When trigonal AgCuIn2 (P3m1) is calculated with PBEsol, the volume of the conventional unit cell (Z = 1) is 76.79 Å³ and the volume per atom is 19.20 Å³.
When InGaPSb (P3m1) is calculated with PET-OMAD-S (machine-learned potential), the unit-cell volume is 214.8 Å³ and the number of formula units Z is 2.
We ran r2SCAN on rhombohedral LaCuO3 and found that its unit cell volume (hexagonal axes) is 344.4 Å³, its number of formula units Z is 6 and its volume per atom is 11.48 Å³.
When Ta4Nb2C5 (C2/m) is calculated with r2SCAN, the volume of the unit cell (22 atoms) is 264.9 Å³.
We ran PBEsol on Be2Mg2SeTe3 (P-4m2) and found that its cell volume is 205.6 Å³ and its number of formula units Z is 1.
We ran revPBE on hexagonal yttrium monotelluride (P-6m2) and found that its cell volume is 60.11 Å³, its number of formula units Z is 1 and its volume per atom is 30.06 Å³.
When trigonal IrCo4Ag (P3m1) is calculated with PBEsol, the unit cell volume is 73.75 Å³ and the number of formula units Z is 1.
We ran SOGGA11 on Hf3Zr2VN6 (P3m1) and found that its unit-cell volume is 134.6 Å³ and its number of atoms in the cell is 12.